DFT results

Pt2CuTe4 (Cmmm, orthorhombic) was studied in r2SCAN+rVV10, where its conventional cell volume equals 693.6 Å³ and its number of atoms in the cell equals 28. WSnTe4 (P-6m2) was studied in DFT (LDA), where its conventional cell volume equals 157.1 Å³ and its number of atoms in the cell equals 6. PdPtFeMn (Pmmm, orthorhombic) was studied in MACE-MPA-0 (machine-learned potential) (remark: not the ground state), where its conventional cell volume equals 57.62 Å³ and its number of formula units Z equals 1. PbSn3(SO4)4F8 (P1) was studied in r2SCAN+rVV10, where its conventional cell volume (32 atoms) equals 385.9 Å³. Within DFT-r2SCAN, TiTe4 (P4/mcc) is found to have a conventional cell volume (Z = 2) of 302.0 Å³. AlAsO4 (P2_1, monoclinic) was studied in DFT-HSE06, where its conventional cell volume equals 204.7 Å³ and its number of formula units Z equals 2. Within r2SCAN+rVV10, FeGeO3Br (R-3) is found to have a conventional cell volume (hexagonal axes) of 683.3 Å³ and a number of formula units Z of 6. Within DFT-r2SCAN, Hf4AlN3 (P6_3/mmc, hexagonal) is found to have a conventional cell volume (16 atoms) of 217.8 Å³ and a volume per atom of 13.61 Å³. Be3Al3C3N (R3m) was studied in DFT-r2SCAN, where its conventional cell volume (hexagonal axes, Z = 3) equals 275.4 Å³. Y4SiPTeSe (P2/m, monoclinic) was studied in PET-OMat-S (machine-learned potential), where its conventional cell volume (Z = 1) equals 203.2 Å³. Within rev-vdW-DF2, TiMo3Se2Te6 (P3m1) is found to have a conventional cell volume (12 atoms) of 293.7 Å³ and a volume per atom of 24.47 Å³. Within r2SCAN0, TaNaF6 (Fm-3m, cubic) is found to have a conventional cell volume (32 atoms) of 576.6 Å³. TiScN (P4/nmm, tetragonal) was studied in revTPSS, where its conventional cell volume equals 81.66 Å³, its number of formula units Z equals 2 and its volume per atom equals 13.61 Å³. NiAgV6 (Pm-3, cubic) was studied in r2SCAN+SOC, where its conventional cell volume equals 106.6 Å³ and its number of atoms in the cell equals 8. Mo3Ba6SeO18 (R3, rhombohedral) was studied in DFT-HSE06, where its conventional cell volume (hexagonal axes) equals 1239 Å³, its number of atoms in the cell equals 84 and its volume per atom equals 14.75 Å³. CsAuZn2 (R3m) was studied in r2SCAN+rVV10, where its conventional cell volume (hexagonal axes, Z = 3) equals 343.0 Å³.